formula, symmetry, system, method, remark, surface energy [J/m2]
W3TaHf2(0001), "P6_3/mmc, #194", -, r2SCAN, -, 3.17
Sr3Ge2O7(10-1), "P2_1/c, #14", -, r2SCAN+rVV10, -, 0.96
Al7Ti3(401), "C2/m, #12", -, r2SCAN, -, 1.41
Rh8Nb(001), "I4/mmm, #139", t_film = 7.6 Å, HSE06, doubtful: it includes the strain energy of another functional's geometry, 2.82